Calculated properties

HfCoBC (P4/nmm) by r2SCAN -> principal EFG component V_zz at the C site -1.10 ×10²¹ V/m², C-site field-gradient asymmetry parameter 0.00